First-principles data

According to HSE06, Ag3GeBr2F6 (C2/m) has a calculated band gap of 0.00 eV.